## MnRh$_{4}$AuGa$_{2}$ [No. 123]
DFT (r2SCAN) results
unsigned on-site spin magnetic moment (Mn, w/ SOC): 3.85 μ_B
unsigned on-site spin magnetic moment (Rh, w/ SOC): 0.39 μ_B
spin contribution to the total magnetic moment with SOC: 5.36 μB per formula unit

## K$_{2}$OsBr$_{2}$Cl$_{4}$ [No. 12]
r²SCAN+rVV10 results
unsigned on-site spin magnetic moment (Os, w/ SOC): 1.09 μ_B

## CuMgPuSe$_{3}$ [No. 11]
DFT (r2SCAN) results
unsigned on-site spin magnetic moment (Pu, w/ SOC): 4.69 μ_B
spin contribution to the total magnetic moment with SOC: 4.86 μB per formula unit

## FeIn2TeO8 [Cmmm]
r²SCAN+U results
unsigned on-site spin magnetic moment (Fe, w/ SOC): 3.39 μ_B